Crystal  Space group  Case  Functional  Remark  Result
In0.125Al0.4375Ga0.4375As0.125P0.875/In0.25Ga0.75P0.6875Sb0.3125 interface, coherently strained to (001)-oriented GaAs  -  -  HSE06 + SOC  -  electron barrier from the first layer into the second 0.232 eV; hole barrier from the first layer into the second -0.815 eV; calculated first layer's gap 1.872 eV; calculated second layer's gap 1.289 eV
TaW7  P4/mmm  -  r2SCAN  -  volume 16.1 Å³ per atom
ordered CdSe0.5S0.5  P-4m2  self-trapped hole (STH)  r2SCAN+rVV10  no self-trapped carrier was found  trapping energy 0.00 eV
CsRb5Cl2Br4  C2/m  -  HSE06  -  highest zone-centre vibration of the computed cell 110.3 cm⁻¹; energy of mixing from Cs3ClBr2 and Rb3ClBr2 in the Immm structure 2.690 meV/atom
Ba3Rh2ZrO9  P63/mmc  -  r2SCAN  -  mean on site force constant (Ba) 81 N/m; mean on site force constant (Rh) 549 N/m; mean on site force constant (Zr) 290 N/m; mean on site force constant (O) 164 N/m
BaCuZn2F8  P-1  -  r2SCAN  without LO-TO splitting  top optical phonon 497 cm⁻¹
TaRu5Al4  P4/mmm  -  r2SCAN  -  volume 13.9 Å³ per atom
ordered Sn0.5Ge0.5S2  P2221  periodic 2/2 multilayer  PBEsol  -  mean electron mass 0.37 electron masses
MnPt6Cu  P4/mmm  -  r2SCAN  -  largest spin moment within a sphere 4.05 μB
Zr6IrZn5  Cmmm  -  r2SCAN  -  colour CIELAB (L*) 80; colour CIELAB (a*) -2; colour CIELAB (b*) 4; colour CIELAB (C*) 5
(100)-oriented YTiIr2Al surface  I-4m2  slab thickness = 6.0 Å  r2SCAN+SOC  -  density of states within about 0.2 eV of the Fermi level 0.505 states/eV per atom
Y2C2Te  C2/c  -  r2SCAN  -  mean interband ε2 from 800 to 2500 nm 22